First-principles data

compound	symmetry	system	method	remark	result
Y4CoRh3	P4/mmm, no. 123	-	DFT-r2SCAN	-	absorption cross section per unit volume of a small sphere in water from 400 to 700 nm 21 μm²/μm³; absorption cross section per unit volume of a small sphere in water from 700 to 1350 nm 6.4 μm²/μm³
Nb2CoIrSn2	Pm	-	DFT-r2SCAN	-	energy spacing of the two uppermost valence bands 0.00 eV
TaIrAl	P-62m, no. 189	-	r2SCAN+rVV10	-	volume 15.4 Å3/atom
Li4Sm3Ge4	Immm, no. 71	-	DFT-r2SCAN	-	shear modulus of elasticity 50.4 GPa; Young's modulus 120 GPa; Poisson's ratio (μ) 0.19; ρ_calc 5.93 g/cm^3; bulk modulus 62.8 GPa; universal anisotropy factor A_U 0.37
Rb2CrSe3	Cmcm, no. 63	-	DFT-HSE06	-	calculated band gap 0.00 eV
MnAgZn3	Cmcm	-	DFT-r2SCAN	-	volume 14.9 Å3/atom
Sc6RhPd5	Cmmm, no. 65	-	DFT-r2SCAN	-	average net Bader charge per Sc atom 1.59 e; average net Bader charge per Rh atom -1.78 e; average net Bader charge per Pd atom -1.56 e
(100) Sr2VO4Cl surface	Pbcm, no. 57	Cl-terminated, with Sr beneath	DFT-r2SCAN	-	surface energy 0.41 J m⁻²
Ga2SeS	P-3m1	-	r2SCAN+rVV10	-	static dielectric constant 8.5
Cu2ZnSnSeS3	P1	Sn vacancy, in the growth that favours it most	r2SCAN with HSE06 band edges	further charges may be stable	formation energy (charge +2, Fermi level at VBM) 2.55 eV; formation energy (charge +1, Fermi level at VBM) 2.78 eV; formation energy (charge 0, Fermi level at VBM) 3.43 eV; formation energy (charge -1, Fermi level at VBM) 4.32 eV; formation energy (charge -2, Fermi level at VBM) 4.61 eV; formation energy (charge -3, Fermi level at VBM) 5.96 eV
CaZnSn	P63mc, no. 186	-	DFT-r2SCAN	-	ρ_calc 5.26 g/cm^3; signed distance to the hull of all other phases (positive above) -55 meV/atom; atomization energy per atom 2.86 eV/atom; density of states at the Fermi energy 0.09 per eV per atom
SrCuMnGe2	I-4m2, no. 119	under uniaxial strain of +1% in the [001] direction	DFT (LDA)	-	strain energy 0.484 meV/atom; uniaxial tensile stress (negative in compression) 0.712 GPa
HfTiNiRh	F-43m, no. 216	-	DFT-r2SCAN	-	ω_p 5.38 eV; root-mean-square Fermi velocity 4.19 ×10⁵ m/s; ρλ 7.26 ×10⁻¹⁶ Ω m²
C7H3F2As	P21/m	at 4 GPa	r2SCAN+D3(BJ)	-	conduction-band effective mass 1.80 mₑ
MnSn2SbSe5	Cmc21, no. 36	-	r2SCAN+rVV10	-	band gap pressure coefficient 11.7 meV/GPa; calculated band gap volume deformation potential -0.38 eV; calculated rate of change of the minimum vertical gap with the natural logarithm of volume -1.12 eV; fractional change in magnetic moment per fractional change in volume 0.30; bulk modulus 32.2 GPa
AgCuZnSiTe4	I-4	temperature: 300	r2SCAN+rVV10	-	c-axis lattice thermal conductivity at 300 K from the Boltzmann transport equation with r2SCAN 3.14 W/m·K
CaRu2Si2	Fddd, no. 70	-	DFT-r2SCAN	-	ω_p 1.58 eV; root-mean-square Fermi velocity 2.97 ×10⁵ m/s; ρλ 65.6 ×10⁻¹⁶ Ω m²; lowest plasma frequency ω_p 1.06 eV; maximum plasma frequency 2.14 eV; product of bulk resistivity and mean free path (ρ_0λ) along the optimal axis 38.3 ×10⁻¹⁶ Ω m²
marcasite FeTe2	Pnnm	-	r2SCAN with HSE06 band edges	-	p-type doping limit above the VBM -0.61 eV; E_C − E_F at the n-type dopability limit 0.21 eV
NiRh4Ir	Cmc21, no. 36	-	DFT-r2SCAN	-	principal component of the electric field gradient at the nickel site 0.53 ×10²¹ V/m²; size of the Ni NMR quadrupolar coupling C_Q 2.08 MHz; frequency of the uppermost Ni NQR line 1.13 MHz
WMo2Se4S2	P3m1, no. 156	electrons	HSE06+SOC	-	Seebeck coefficient at 900 K and a carrier concentration of 1e+18 cm⁻³ -554 μV K⁻¹; Seebeck coefficient at 900 K and a carrier concentration of 1e+19 cm⁻³ -361 μV K⁻¹; Seebeck coefficient at 900 K and a carrier concentration of 1e+20 cm⁻³ -172 μV K⁻¹; Seebeck coefficient at 900 K and a carrier concentration of 1e+21 cm⁻³ -89 μV K⁻¹
Sc5MgZr4	P4/mmm	-	DFT-r2SCAN	-	principal component of the electric field gradient at the magnesium site -0.51 ×10²¹ V/m²; EFG asymmetry (Mg) 0.00; size of the Mg NMR quadrupolar coupling C_Q 2.47 MHz; frequency of the uppermost Mg NQR line 0.741 MHz
LaTi(PO4)2	C2, no. 5	-	r2SCAN+U	-	P 3p PDOS per atom integrated over occupied states 1.0; occupied P 3p band center relative to the valence band maximum -7.25 eV; O 2p PDOS per atom integrated over occupied states 5.0; occupied O 2p band center relative to the valence band maximum -4.93 eV
(10-10) RuIr surface	P-3m1, no. 164	4.7 Å thin film	DFT-r2SCAN	-	work function Φ 5.21 eV
kesterite Ag2ZnGeS4	-	N on the S site	r2SCAN with HSE06 band edges	-	no. of unpaired electrons for defect charge 0 1; no. of unpaired electrons for defect charge -1 0.00
Ag2FeSnSe4	Pmn21, no. 31	-	r2SCAN+rVV10	-	maximum local spin magnetic moment μ_spin within a sphere 3.31 Bohr magnetons; total energy of the lowest non-AM ordering minus that of the lowest AM ordering -8.4 meV per magnetic atom
(0001) Ca9Ge3N2 surface	P-3m1, no. 164	Ge-terminated, with 3 Ca beneath	DFT-r2SCAN	-	surface energy 0.67 J m⁻²
V2CrPd	P4/mmm, no. 123	-	DFT-r2SCAN	-	interband imaginary permittivity ε″ at 3 eV 21; interband imaginary permittivity ε″ at 5 eV 11
LaSc2Cu	P4/mmm, no. 123	-	DFT-r2SCAN	-	unscreened Drude plasma energy 4.39 eV; minimum unscreened plasma energy over polarizations 2.87 eV; lowest plasmon excitation energy 11.78 eV; negative of the ratio of the real to the imaginary part of the permittivity at 633 nm 0.49; solar absorptivity of the opaque material 35 %; visible light transmittance of a 10 nm film 26 %
Rb2As3	Fmmm, no. 69	-	r2SCAN+rVV10 and r2SCAN	-	electron Fröhlich parameter α_e 1.68; polaronic binding energy of a conduction electron 23 meV; polaron mass for electrons 0.93 mₑ; Fröhlich coupling constant α for holes 1.55; E_b (hole polaron) 21 meV; polaron effective mass m_p* (holes) 0.76 mₑ
β-LiGaO2	-	-	DFT-r2SCAN	-	band gap pressure coefficient 29.1 meV/GPa; calculated band gap volume deformation potential -2.76 eV; calculated rate of change of the minimum vertical gap with the natural logarithm of volume -2.76 eV; bulk modulus 94.8 GPa
Sr3BN3	P4/mmm, no. 123	Li on the Sr site, site multiplicity 2, Wyckoff letter h, frac. coords 0.5 0.5 0.29	r2SCAN with HSE06 band edges	further charges may be stable	(−/0) thermodynamic transition level above the valence band edge 0.18 eV; (−/0) thermodynamic transition level below the conduction band edge 1.14 eV
Ag2Zn2O3(O2)	P-4m2	-	DFT-r2SCAN	-	net magnetic moment μ 0.00 μ_B/atom